When PdPt<sub>2</sub>Cu (R-3m, #166) is calculated with r2SCAN, the size of the Cu NMR quadrupolar coupling C<sub>Q</sub> is 11.7 MHz and the highest-frequency Cu NQR line is 5.85 MHz.
When Li4MnGeO6 (C2) is calculated with r2SCAN+U, the size of the Ge NMR quadrupolar coupling C<sub>Q</sub> is 4.50 MHz and the highest-frequency Ge NQR line is 0.739 MHz.
When LaAl<sub>3</sub>Ge<sub>2</sub> (P6<sub>3</sub>/mmc, #194) is calculated with r2SCAN, the size of the Ge NMR quadrupolar coupling C<sub>Q</sub> is 31.8 MHz and the highest-frequency Ge NQR line is 5.30 MHz.
When ZrPd<sub>2</sub>Zn<sub>3</sub> (P6/mmm, #191) is calculated with r2SCAN, the size of the Zn NMR quadrupolar coupling C<sub>Q</sub> is 15.7 MHz and the highest-frequency Zn NQR line is 4.23 MHz.
We ran r2SCAN on ScZrCo<sub>2</sub>Al (Imm2, #44) and found that its size of the Zr NMR quadrupolar coupling C<sub>Q</sub> is 19.1 MHz, its highest-frequency Zr NQR line is 5.57 MHz, its cobalt electric field gradient (V<sub>zz</sub>) is -0.73 ×10²¹ V/m², its Co quadrupolar asymmetry parameter η<sub>Q</sub> is 0.97, its size of the Co NMR quadrupolar coupling C<sub>Q</sub> is 7.39 MHz and its highest-frequency Co NQR line is 1.42 MHz.
We ran r2SCAN on Cs<sub>2</sub>OsO<sub>2</sub>F<sub>4</sub> (I4/mmm, #139) and found that its size of the O NMR quadrupolar coupling C<sub>Q</sub> is 4.93 MHz, its highest-frequency O NQR line is 1.48 MHz, its fluorine electric field gradient (V<sub>zz</sub>) is 15.5 ×10²¹ V/m² and its F quadrupolar asymmetry parameter η<sub>Q</sub> is 0.18.
We ran r2SCAN+U+rVV10 on Cr2MoO8 (Cmm2) and found that its size of the Mo NMR quadrupolar coupling C<sub>Q</sub> is 9.20 MHz and its highest-frequency Mo NQR line is 2.73 MHz.
When CuCrHfS<sub>4</sub> (Cm, #8) is calculated with r2SCAN, the size of the Cr NMR quadrupolar coupling C<sub>Q</sub> is 6.90 MHz, the highest-frequency Cr NQR line is 3.51 MHz, the hafnium electric field gradient (V<sub>zz</sub>) is 6.99 ×10²¹ V/m², the Hf quadrupolar asymmetry parameter η<sub>Q</sub> is 0.61, the size of the Hf NMR quadrupolar coupling C<sub>Q</sub> is 569 MHz and the highest-frequency Hf NQR line is 117 MHz.
When La<sub>6</sub>SbAs<sub>3</sub>S<sub>2</sub> (C2/m, #12) is calculated with r2SCAN+rVV10, the size of the S NMR quadrupolar coupling C<sub>Q</sub> is 0.905 MHz and the highest-frequency S NQR line is 0.465 MHz.
We ran r2SCAN on MgTi2FeIr2Al2 (P-4m2) and found that its size of the Al NMR quadrupolar coupling C<sub>Q</sub> is 0.774 MHz and its highest-frequency Al NQR line is 0.215 MHz.
We ran r2SCAN on V<sub>6</sub>NiPd (Pm-3, #200) and found that its size of the Ni NMR quadrupolar coupling C<sub>Q</sub> is 1.38 MHz, its highest-frequency Ni NQR line is 0.723 MHz, its palladium electric field gradient (V<sub>zz</sub>) is 0.22 ×10²¹ V/m², its Pd quadrupolar asymmetry parameter η<sub>Q</sub> is 0.28, its size of the Pd NMR quadrupolar coupling C<sub>Q</sub> is 3.59 MHz and its highest-frequency Pd NQR line is 1.06 MHz.
We ran r2SCAN+rVV10 on La<sub>2</sub>GaSb (Cmcm, #63) and found that its size of the Sb NMR quadrupolar coupling C<sub>Q</sub> is 4.74 MHz and its highest-frequency Sb NQR line is 1.35 MHz.
When Ca2Ga7Ge (P-4m2) is calculated with r2SCAN, the size of the Ge NMR quadrupolar coupling C<sub>Q</sub> is 40.4 MHz and the highest-frequency Ge NQR line is 6.73 MHz.
When Ba<sub>4</sub>Sc<sub>3</sub>UO<sub>12</sub> (Im-3m, #229) is calculated with r2SCAN, the size of the Sc NMR quadrupolar coupling C<sub>Q</sub> is 20.9 MHz, the highest-frequency Sc NQR line is 4.47 MHz and the uranium electric field gradient (V<sub>zz</sub>) is 0.00 ×10²¹ V/m².
We ran r2SCAN+rVV10 on Cs<sub>2</sub>LiVS<sub>4</sub> (Fddd, #70) and found that its size of the Li NMR quadrupolar coupling C<sub>Q</sub> is 0.053 MHz, its highest-frequency Li NQR line is 0.027 MHz, its vanadium electric field gradient (V<sub>zz</sub>) is 0.38 ×10²¹ V/m², its V quadrupolar asymmetry parameter η<sub>Q</sub> is 0.23, its size of the V NMR quadrupolar coupling C<sub>Q</sub> is 0.478 MHz and its highest-frequency V NQR line is 0.102 MHz.
When BaAu<sub>4</sub>As<sub>2</sub> (C2/m, #12) is calculated with r2SCAN+rVV10, the size of the As NMR quadrupolar coupling C<sub>Q</sub> is 132 MHz and the highest-frequency As NQR line is 66.8 MHz.
We ran r2SCAN on Zr<sub>2</sub>MnZn<sub>3</sub> (R-3m, #166) and found that its size of the Mn NMR quadrupolar coupling C<sub>Q</sub> is 14.1 MHz, its highest-frequency Mn NQR line is 4.23 MHz, its zinc electric field gradient (V<sub>zz</sub>) is 2.47 ×10²¹ V/m², its Zn quadrupolar asymmetry parameter η<sub>Q</sub> is 0.93, its size of the Zn NMR quadrupolar coupling C<sub>Q</sub> is 7.29 MHz and its highest-frequency Zn NQR line is 1.95 MHz.
When La3In2Ga (P-3m1) is calculated with r2SCAN, the size of the Ga NMR quadrupolar coupling C<sub>Q</sub> is 7.27 MHz and the highest-frequency Ga NQR line is 3.64 MHz.
When BaMn(PO<sub>4</sub>)ClF (P2<sub>1</sub>/c, #14) is calculated with r2SCAN+U, the size of the Mn NMR quadrupolar coupling C<sub>Q</sub> is 20.6 MHz, the highest-frequency Mn NQR line is 6.05 MHz, the phosphorus electric field gradient (V<sub>zz</sub>) is -0.79 ×10²¹ V/m², the P quadrupolar asymmetry parameter η<sub>Q</sub> is 0.66, the chlorine electric field gradient (V<sub>zz</sub>) is 5.61 ×10²¹ V/m² and the Cl quadrupolar asymmetry parameter η<sub>Q</sub> is 0.23.
When SrLaY<sub>2</sub>S<sub>4</sub> (P2/m, #10) is calculated with r2SCAN, the size of the La NMR quadrupolar coupling C<sub>Q</sub> is 13.4 MHz and the highest-frequency La NQR line is 2.84 MHz.
When V<sub>2</sub>PtGa (P4/mmm, #123) is calculated with r2SCAN, the size of the Ga NMR quadrupolar coupling C<sub>Q</sub> is 18.5 MHz and the highest-frequency Ga NQR line is 9.24 MHz.
We ran r2SCAN on MgNiZn (I4mm, #107) and found that its size of the Ni NMR quadrupolar coupling C<sub>Q</sub> is 0.930 MHz, its highest-frequency Ni NQR line is 0.465 MHz, its zinc electric field gradient (V<sub>zz</sub>) is 2.00 ×10²¹ V/m², its Zn quadrupolar asymmetry parameter η<sub>Q</sub> is 0.00, its size of the Zn NMR quadrupolar coupling C<sub>Q</sub> is 5.91 MHz and its highest-frequency Zn NQR line is 1.77 MHz.
We ran r2SCAN on MgInRhO<sub>4</sub> (P4<sub>1</sub>22, #91) and found that its size of the In NMR quadrupolar coupling C<sub>Q</sub> is 68.5 MHz, its highest-frequency In NQR line is 10.9 MHz, its rhodium electric field gradient (V<sub>zz</sub>) is 1.52 ×10²¹ V/m² and its Rh quadrupolar asymmetry parameter η<sub>Q</sub> is 0.54.
We ran r2SCAN on Prussian blue analogue CdPd(CN)<sub>6</sub> and found that its size of the N NMR quadrupolar coupling C<sub>Q</sub> is 3.05 MHz and its highest-frequency N NQR line is 2.29 MHz.